* orthorhombic C$_4$Nb$_3$Ti [#65]: r²SCAN conventional cell volume (Z = 2) 175.8 Å³
* tetragonal CaNa [#123]: SevenNet-0 (machine-learned potential) conventional cell volume (2 atoms) 80.54 Å³
* Cu2InGaS4 [I-4]: PBEsol conventional cell volume (16 atoms) 311.7 Å³, volume per atom 19.48 Å³
* cubic YH$_3$ (yttrium trihydride) [#221]: PBE conventional cell volume 76.54 Å³, number of formula units Z 1, volume per atom 19.13 Å³
* TiPd2 [Immm]: TM conventional cell volume 90.06 Å³, number of atoms in the cell 6
* L12 Fe$_3$Ga: r²SCAN conventional cell volume (4 atoms) 48.27 Å³
* antifluorite lithium sulfide [#225]: PBEsol conventional cell volume (Z = 4) 180.8 Å³
* tetragonal Co$_4$Ge$_7$Sc$_4$ [#139]: r²SCAN conventional cell volume 904.8 Å³, number of atoms in the cell 60
* orthorhombic Nb$_5$Pb [#65]: HSE06 conventional cell volume (12 atoms) 223.7 Å³
* rhombohedral C$_3$N$_3$TlZn [#167]: r²SCAN conventional cell volume (hexagonal axes, Z = 6) 1031 Å³, volume per atom 21.47 Å³
* tetragonal BLaNNi [#129]: PET-OMat-S (machine-learned potential) conventional cell volume 104.4 Å³, number of atoms in the cell 8, volume per atom 13.05 Å³
* KCuS [P4/nmm]: r²SCAN conventional cell volume (Z = 2) 121.9 Å³
* tetragonal Au$_3$Hf$_8$Ni [#123]: PBEsol conventional cell volume 229.3 Å³, number of atoms in the cell 12
* rhombohedral Bi$_2$CaZr [#166]: MACE-MPA-0 (machine-learned potential) conventional cell volume (hexagonal axes, Z = 3) 362.7 Å³
* triclinic FeLi$_2$O$_8$W$_2$ [#2]: r²SCAN+U conventional cell volume (13 atoms) 138.3 Å³
* cubic WO$_3$ (tungsten trioxide) [#221]: PBEsol conventional cell volume 55.23 Å³, number of atoms in the cell 4